| formula | space group | functional | remark | result |
|---|---|---|---|---|
| Sn3CoAu3 | No. 148 | rev-vdW-DF2 | another spin order may be lower | magnetic moment per formula unit 1.26 μB |
| V6CdCu9K2O26 | No. 6 | r2SCAN+U | the magnetic order is undecided | total magnetic moment 1.00 μB/formula unit |
| Co7Mn | No. 225 | OFR2 | - | magnetic moment 14.04 μB per formula unit |
| BiLiCe | No. 216 | GGA-PBEsol | another spin order may be lower | magnetic moment 1.26 μB per formula unit |
| TiPrO3 | No. 167 | GGA-PBE | another spin order may be lower | magnetic moment 2.49 μB per formula unit |
| RhYO3 | No. 62 | r²SCAN | - | total spin moment 0.00 μB/formula unit |
| cesium hexafluorobromate(V) | No. 166 | GGA-PBE | - | net moment 0.00 μB/formula unit |
| WAl2CN2 | No. 156 | r²SCAN | - | magnetic moment per formula unit 0.00 μB |
| ZnLa2O3S | No. 160 | r²SCAN | - | magnetic moment 0.00 μB/formula unit |
| Al2VLa | No. 51 | r²SCAN | - | total magnetic moment 0.22 μB per formula unit |
| Ca2ZnBi2 | Cmc21 | r2SCAN+rVV10 | - | magnetic moment 0.00 μB/formula unit |
| InCu2S3 | No. 43 | HSE | - | net moment 0.00 μB per formula unit |
| ZrCuGe | Pnma | GGA-PBEsol | - | magnetic moment per formula unit 0.00 μB |
| CrBaS3 | No. 19 | r²SCAN | the magnetic order is undecided | net magnetic moment per formula unit 2.0 μB |
| Pd2NaS3 | No. 164 | r²SCAN | - | net magnetic moment per formula unit 0.00 μB |
| CoIrNi | No. 156 | GGA-PBEsol | doubtful | magnetic moment 0.00 μB per formula unit |
| rubidium tellurite | No. 147 | r²SCAN | - | total spin moment 0.00 μB per formula unit |
| ReCrO6 | No. 1 | r²SCAN | - | magnetic moment per formula unit 0.00 μB |
| InBa2F7 | No. 14 | r²SCAN | - | net magnetic moment 0.00 μB/formula unit |
| Rb2Fe3Te4 | P2 | r2SCAN+rVV10 | - | magnetic moment 0.00 μB per formula unit |
| Pt2Ni3B2 | No. 15 | r²SCAN | - | total magnetic moment 0.00 μB/formula unit |
| potassium triniobate | No. 14 | HSE | - | total magnetic moment 0.00 μB/formula unit |
| WNbLiO6 | No. 143 | GGA-PBEsol | - | net magnetic moment per formula unit 0.00 μB |
| Cr6ZrGe6 | No. 38 | r²SCAN | - | total magnetic moment per formula unit 0.00 μB |